| Crystal | Space group | Case | Method | Cell volume per atom [Å^3/atom] |
|---|---|---|---|---|
| Er2Re3Si5 | P4/mnc | - | r²SCAN | 16.3 |
| LaMn2Si2N | Cmmm | -1% uniaxial strain along [100] | MACE-MPA-0 (machine-learned potential) | 14.2 |